Calculated properties

DFT-HSE06 predicts that Ti6Y2N (P-3m1) has a unit cell volume of 169.2 Å³ and a number of atoms in the cell of 9.
optB88-vdW gives Ba4Ag3Ge20 (Pm-3n) a unit cell volume of 1321 Å³ and a number of atoms in the cell of 54.
DFT-PBE predicts that Ba2HfZrSe6 (P-3m1) has a volume of the conventional unit cell of 290.0 Å³, a number of formula units Z of 1 and a volume per atom of 29.00 Å³.
optPBE-vdW gives HfZrSi2O8 (I-4) a volume of the unit cell of 240.6 Å³, a number of formula units Z of 2 and a volume per atom of 10.03 Å³.